{"formula": "AlZr2As", "sg": "Amm2", "xc": "r²SCAN", "ħω_p [eV]": 2.90, "r.m.s. Fermi speed [×10⁵ m/s]": 4.70, "figure of merit ρ0λ [×10⁻¹⁶ Ω m²]": 28.8, "lowest plasma frequency ωp [eV]": 2.87, "max. plasma freq. [eV]": 2.92, "ρλ along the most favorable axis [×10⁻¹⁶ Ω m²]": 27.6}